First-principles data

cubic PdAg2Bi (No. 216) by DFT-r2SCAN -> average Bader volume per Pd atom 19.0 Å3, average Bader volume per Ag atom 17.9 Å3, average Bader volume per Bi atom 22.3 Å3
cubic Y4MgCu (No. 216) by DFT-r2SCAN -> average Bader volume per Y atom 24.1 Å3, average Bader volume per Mg atom 30.4 Å3, average Bader volume per Cu atom 33.7 Å3
tetragonal SrLa2MgN (No. 123) by r2SCAN+rVV10 -> average Bader volume per Sr atom 21.9 Å3, average Bader volume per La atom 30.4 Å3, average Bader volume per Mg atom 42.0 Å3, average Bader volume per N atom 17.5 Å3
triclinic C8H15ClN2O (No. 2) by r2SCAN+rVV10 -> average Bader volume per C atom 9.0 Å3, average Bader volume per H atom 6.0 Å3, average Bader volume per O atom 13.2 Å3, average Bader volume per N atom 11.0 Å3, average Bader volume per Cl atom 34.1 Å3